Computed values

hybrid DFT (HSE06) run on Nb2Rh (I4/mcm), (101) surface, 6.0 Å film (remark: doubtful: it includes the strain energy of another functional's geometry) finished: surface energy = 2.5 J/m2
TM run on TiNiSi-type MnCoSi finished: net magnetic moment = 1.2 μB/atom
hybrid DFT (HSE06) run on AuZnGa (P-62m, hexagonal) finished: density of states within about 0.2 eV of the Fermi level = 0.248 states/eV per atom
hybrid DFT (HSE06) run on BaZr(BO3)2 (R-3, rhombohedral), interstitial hydrogen atom finished: transition level above valence band (+1/-1) = 3.67 eV, transition level below conduction band (+1/-1) = 2.39 eV
r²SCAN+U run on gamma-MnO2 (C2/m) finished: elastic constant (C11) = 340 GPa, elastic constant (C12) = 127 GPa, elastic constant (C13) = 160 GPa, elastic constant (C22) = 460 GPa, elastic constant (C23) = 97.9 GPa, elastic constant (C33) = 197 GPa
DFT (r2SCAN) run on HoSF (P4/nmm) (remark: 4f levels left out) finished: gap slope with pressure = -25.2 meV/GPa, computed gap slope with log volume = 3.03 eV, computed least direct gap slope with log volume = 3.03 eV, hydrostatic bulk modulus = 120 GPa
hybrid DFT (HSE06) run on ZnSn0.5Si0.5As2 (I-42d, tetragonal), configurationally random alloy finished: computed band gap with spin-orbit coupling = 1.26 eV
hybrid DFT (HSE06) run on H-form P4O10 finished: computed band gap = 7.7 eV; vs experiment: P4O10 (amorphous): optical gap 8.6 eV (UV absorption edge)
r²SCAN + spin-orbit coupling run on Bi2(SO4)(TeO3)2 (C2/c, monoclinic), n-type conduction finished: Seebeck coefficient at 600 K (doping 1e+18 per cm³) = -742 μV/K, Seebeck coefficient at 600 K (doping 1e+19 per cm³) = -544 μV/K, Seebeck coefficient at 600 K (doping 1e+20 per cm³) = -346 μV/K, Seebeck coefficient at 600 K (doping 1e+21 per cm³) = -150 μV/K
DFT (r2SCAN) run on La3YMg4 (P4/mmm, tetragonal) finished: resistivity times mean free path along worst axis = 54.1 ×10⁻¹⁶ Ω m², spin polarisation of current = -4 %
r²SCAN+rVV10 run on WSe2/SbI3 vdW heterojunction finished: binding energy = 12.56 meV/Å², spacing = 3.668 Å, interface dipole = 0.02 eV
DFT (r2SCAN) run on Ta5Si3N (P63/mcm, hexagonal) finished: elastic constant (C11) = 453 GPa, elastic constant (C12) = 157 GPa, elastic constant (C13) = 149 GPa, elastic constant (C33) = 368 GPa, elastic constant (C44) = 126 GPa
r²SCAN with HSE06 band edges run on Mg3Si6P8 (P4332, cubic), sulfur dopant on a phosphorus site, site 24e, (x, y, z) = (0.11, 0.14, 0.38), μ limit with the lowest defect E_form finished: formation energy with Fermi level in mid gap = 1.03 eV
hybrid DFT (HSE06) run on SrScS2 (R-3m, rhombohedral) finished: formation energy = -2.1 eV/atom
DFT (r2SCAN) run on Ag2BiF6 (Pmn21) finished: states at the Fermi level per eV per atom of its element (Ag 4d) = 0.69, states at the Fermi level per eV per atom of its element (Bi 6s) = 0.043, states at the Fermi level per eV per atom of its element (Bi 6p) = 0.018, states at the Fermi level per eV per atom of its element (F 2p) = 0.11
hybrid DFT (HSE06) run on α-Al2O3, nitrogen dopant on an oxygen site (remark: another spin is within 0.1 eV) finished: net spin moment (charge +1) = 0 μB
r²SCAN+rVV10 run on MgMnSe2 (Pna21) finished: gap slope with pressure = 57.7 meV/GPa, computed gap slope with log volume = -3.04 eV, computed least direct gap slope with log volume = -3.28 eV, log moment slope with log volume = 0.17, hydrostatic bulk modulus = 52.7 GPa
r²SCAN with HSE06 band edges run on film of BiTi on ZrO2 (remark: a learned potential made the glass; doubtful) finished: hole barrier = 4.00 eV
DFT (r2SCAN) run on HfTiMnCo (P4mm) finished: field gradient Vzz (Co) = -2.55 ×10²¹ V/m², field gradient's asymmetry (Co) = 0.00, quadrupole coupling size (Co) = 25.9 MHz, highest NQR line (Co) = 5.55 MHz
DFT (r2SCAN) run on SrRh6GeAs3 (P-6m2, hexagonal) finished: field gradient Vzz (Sr) = -1.88 ×10²¹ V/m², field gradient's asymmetry (Sr) = 0.00, quadrupole coupling size (Sr) = 13.9 MHz, highest NQR line (Sr) = 2.31 MHz, field gradient Vzz (Ge) = -1.05 ×10²¹ V/m², field gradient's asymmetry (Ge) = 0.00
r²SCAN+U run on C16H12N4O22Rb2U (P-1, triclinic) finished: computed band gap = 2.7 eV
PBEsol+DMFT run on Fe2Si (P-62m, hexagonal), under 3 GPa finished: largest lasting moment of a d shell in the paramagnet = 1.077 μB, largest instantaneous moment of a d shell = 1.982 μB, mass enhancement of the quasiparticles = 2.244
DFT (r2SCAN) run on Cr2Ni9Pd (P4/mmm, tetragonal) finished: mean Bader charge (Cr) = 0.84 e, mean Bader charge (Ni) = -0.14 e, mean Bader charge (Pd) = -0.39 e
DFT (r2SCAN) run on RaBi2F8 (C2/m) finished: electron density of states mass = 1.4 m_e, effective density of conduction states at 300 K = 4.3e+19 per cm³, distance to the next conduction band = 0.98 eV, hole mass = 1.7 m_e, hole density of states mass = 2.7 m_e, effective density of valence states at 300 K = 1.1e+20 per cm³
r²SCAN-L run on Cu2NiIn (P4/mmm) finished: density of states within about 0.2 eV of the Fermi level = 0.483 states/eV per atom, mean Fermi velocity = 5.981 10⁵ m/s
DFT (r2SCAN) run on Lu4SiGeS2 (Cmmm) finished: density of states within about 0.2 eV of the Fermi level = 0.157 states/eV per atom
DFT (r2SCAN) run on Fe4CoNi (C2/m, monoclinic) finished: states at the Fermi level = 0.73 per eV per atom
the RPA on formation and cohesion (on r²SCAN's orbitals) run on Sc2TiIr5B2 (P4/mbm, tetragonal) finished: cohesive energy by the RPA = 6.91 eV per atom
DFT (r2SCAN) run on Ba2Ag3Zn2 (Cmcm, orthorhombic) finished: interband ε2 (3 eV) = 5.4, interband ε2 (5 eV) = 3.2
DFT (r2SCAN) run on Ca2AuAs (P21/m, monoclinic), elements: metals finished: energy of the cheapest swap of two unlike atoms = 0.89 eV
vdW-DF-cx run on Pd4PtSe (C2/m, monoclinic) finished: density of states within about 0.2 eV of the Fermi level = 0.770 states/eV per atom
r²SCAN with HSE06 band edges run on Bi4V2O11 (P-1), V vacancy, in the growth that favours it most finished: formation energy with Fermi level at valence band top (charge +1) = 3.12 eV, formation energy with Fermi level at valence band top (charge 0) = 3.93 eV, formation energy with Fermi level at valence band top (charge -1) = 5.25 eV, formation energy with Fermi level at valence band top (charge -2) = 6.64 eV, formation energy with Fermi level at valence band top (charge -4) = 10.61 eV, formation energy with Fermi level at valence band top (charge -5) = 11.73 eV